[rVV10] Zr2SnMoTe8 in P2/m (remark: not the ground state): unit cell volume = 376.5 Å³, number of formula units Z = 1
[HSE06] TiRb₂ClBr₅ in I4mm, tetragonal: unit cell volume (18 atoms) = 599.3 Å³, volume per atom = 33.29 Å³
[r²SCAN+U] V₄HfMg₁₂O₁₈ in P2/m, monoclinic: unit cell volume = 343.4 Å³, number of formula units Z = 1, volume per atom = 9.810 Å³
[optB88-vdW] ZrHfI₄Cl₂ in C2, monoclinic: unit cell volume = 531.4 Å³, number of formula units Z = 2
[PBEsol] NbTaRb₆Se₆Te₂ in Cm, monoclinic: unit cell volume = 1169 Å³, number of formula units Z = 2
[PBEsol] Al₃Ga₄InSb₆As₂ in Pm, monoclinic: unit cell volume = 445.8 Å³, number of formula units Z = 1
[PBEsol] Cd₂Ge₂PAs₃ in C2, monoclinic: unit cell volume = 778.2 Å³, number of formula units Z = 4
[PET-OMat-S (machine-learned potential)] Ir₂CoSi₆ in Immm, orthorhombic: unit cell volume (Z = 2) = 265.1 Å³, volume per atom = 14.73 Å³
[PET-OMAD-S (machine-learned potential)] Mg₂BeSeS₂ in Cm, monoclinic: unit cell volume (Z = 4) = 495.5 Å³, volume per atom = 20.64 Å³
[r²SCAN] Al₂Cu₄Ca in I4/mmm, tetragonal: unit cell volume = 207.8 Å³, number of formula units Z = 2
[TM] TlPdF3 in Pm-3m: unit cell volume = 77.45 Å³, number of formula units Z = 1
[SOGGA11] Ta₃SiC in Cmcm, orthorhombic: unit cell volume (Z = 4) = 293.0 Å³
[r²SCAN] SnKO₂ in P1̄, triclinic: unit cell volume = 281.0 Å³, number of formula units Z = 4
[PBE] VWO₄ in Cmmm, orthorhombic: unit cell volume (Z = 2) = 130.6 Å³
[r²SCAN] spinel CdGa2O4 in Fd-3m: unit cell volume (Z = 8) = 639.1 Å³, volume per atom = 11.41 Å³
[r²SCAN] Zn₄AgRh₃ in P4/mmm, tetragonal: unit cell volume (8 atoms) = 109.8 Å³, volume per atom = 13.73 Å³